Computed values

crystal	space group	theory	result
intermetallic Ti₃CoZn	P2₁/m	r2SCAN	Zn quadrupolar coupling constant C_Q (absolute value) 15.4 MHz; highest NQR transition frequency for Zn 4.34 MHz
intermetallic VPd₅Al	P4/mmm	r2SCAN	Al quadrupolar coupling constant C_Q (absolute value) 1.92 MHz; highest NQR transition frequency for Al 0.576 MHz